Simulation summary

## Ag4SO4 (I-42m, no. 121)
DFT (r2SCAN) results
unit cell volume (18 atoms): 277.7 Å³

## LiBrF6 (R-3m)
DFT-PBEsol results
volume of the conventional unit cell (hexagonal axes): 363.7 Å³
number of atoms in the cell: 24

## ScPd2Sb (Immm, no. 71)
DFT (r2SCAN) results
unit cell volume: 141.5 Å³
number of formula units Z: 2

## Au3Sb2 (P-3m1, no. 164)
DFT-PBEsol results
conventional cell volume: 110.0 Å³
number of atoms in the cell: 5